{"compound": "Ba2Pt4Ga3Sb", "space_group": "P-4m2", "method": "r2SCAN", "Ba-5d N(EF) per eV per Ba atom": 0.30, "Pt-5d N(EF) per eV per Pt atom": 0.23, "Ga-4s N(EF) per eV per Ga atom": 0.088, "Ga-4p N(EF) per eV per Ga atom": 0.37, "Sb-5s N(EF) per eV per Sb atom": 0.030, "Sb-5p N(EF) per eV per Sb atom": 0.31}
{"compound": "BaSrAgZn", "space_group": "Amm2", "method": "r2SCAN", "Ba-5d N(EF) per eV per Ba atom": 1.22, "Sr-4d N(EF) per eV per Sr atom": 0.67, "Ag-4d N(EF) per eV per Ag atom": 0.028, "Zn-3d N(EF) per eV per Zn atom": 0.005}
{"compound": "Y3Co7Al2", "space_group": "R-3m", "method": "r2SCAN", "Y-4d N(EF) per eV per Y atom": 0.43, "Co-3d N(EF) per eV per Co atom": 0.69, "Al-3p N(EF) per eV per Al atom": 0.23}
{"compound": "CrRh5As", "space_group": "P4/mmm", "method": "r2SCAN", "Cr-3d N(EF) per eV per Cr atom": 0.75, "Rh-4d N(EF) per eV per Rh atom": 0.87, "As-4s N(EF) per eV per As atom": 0.017, "As-4p N(EF) per eV per As atom": 0.14}
{"compound": "Ba2LaMg", "space_group": "P4mm", "method": "r2SCAN", "Ba-5d N(EF) per eV per Ba atom": 0.96, "La-5d N(EF) per eV per La atom": 1.12, "La-4f N(EF) per eV per La atom": 0.093}
{"compound": "CuTe", "space_group": "P-3m1", "method": "r²SCAN+rVV10", "Cu-3d N(EF) per eV per Cu atom": 0.26, "Te-5s N(EF) per eV per Te atom": 0.008, "Te-5p N(EF) per eV per Te atom": 0.73}
{"compound": "Nb2RhCu", "space_group": "P4/mmm", "method": "r2SCAN", "Nb-4d N(EF) per eV per Nb atom": 0.91, "Rh-4d N(EF) per eV per Rh atom": 0.52, "Cu-3d N(EF) per eV per Cu atom": 0.16}
{"compound": "YScInGa", "space_group": "P4mm", "method": "r2SCAN", "Y-4d N(EF) per eV per Y atom": 0.77, "Sc-3d N(EF) per eV per Sc atom": 0.76, "In-5s N(EF) per eV per In atom": 0.047, "In-5p N(EF) per eV per In atom": 0.21, "Ga-4s N(EF) per eV per Ga atom": 0.055, "Ga-4p N(EF) per eV per Ga atom": 0.21}
{"compound": "LaSc2Ga6", "space_group": "P6/mmm", "method": "r2SCAN", "La-5d N(EF) per eV per La atom": 0.71, "La-4f N(EF) per eV per La atom": 0.062, "Sc-3d N(EF) per eV per Sc atom": 0.91, "Ga-4s N(EF) per eV per Ga atom": 0.014, "Ga-4p N(EF) per eV per Ga atom": 0.17}
{"compound": "Gd2Au", "space_group": "Pnma", "method": "r2SCAN", "Gd-5d N(EF) per eV per Gd atom": 0.79, "Gd-4f N(EF) per eV per Gd atom": 0.042, "Au-5d N(EF) per eV per Au atom": 0.072}
{"compound": "Y2Ta2GeSi", "space_group": "P4mm", "method": "r2SCAN", "Y-4d N(EF) per eV per Y atom": 0.38, "Ta-5d N(EF) per eV per Ta atom": 0.42, "Ge-4s N(EF) per eV per Ge atom": 0.004, "Ge-4p N(EF) per eV per Ge atom": 0.060, "Si-3p N(EF) per eV per Si atom": 0.056}
{"compound": "YNbB4", "space_group": "Immm", "method": "r2SCAN", "Y-4d N(EF) per eV per Y atom": 0.14, "Nb-4d N(EF) per eV per Nb atom": 0.46, "B-2p N(EF) per eV per B atom": 0.049}
{"compound": "La2RhAs2", "space_group": "P63/mmc", "method": "r²SCAN+rVV10", "La-5d N(EF) per eV per La atom": 0.31, "La-4f N(EF) per eV per La atom": 0.059, "Rh-4d N(EF) per eV per Rh atom": 1.51, "As-4s N(EF) per eV per As atom": 0.010, "As-4p N(EF) per eV per As atom": 0.49}
{"compound": "Hf3Rh4Si4", "space_group": "Immm", "method": "r2SCAN", "Hf-5d N(EF) per eV per Hf atom": 0.60, "Rh-4d N(EF) per eV per Rh atom": 0.44, "Si-3p N(EF) per eV per Si atom": 0.27}
{"compound": "CaRhPdSn2", "space_group": "P4/nmm", "method": "r2SCAN", "Ca-3d N(EF) per eV per Ca atom": 0.29, "Rh-4d N(EF) per eV per Rh atom": 0.29, "Pd-4d N(EF) per eV per Pd atom": 0.21, "Sn-5s N(EF) per eV per Sn atom": 0.052, "Sn-5p N(EF) per eV per Sn atom": 0.39}
{"compound": "Sc4NiIr3", "space_group": "I4/mmm", "method": "r2SCAN", "Sc-3d N(EF) per eV per Sc atom": 0.25, "Ni-3d N(EF) per eV per Ni atom": 0.55, "Ir-5d N(EF) per eV per Ir atom": 0.25}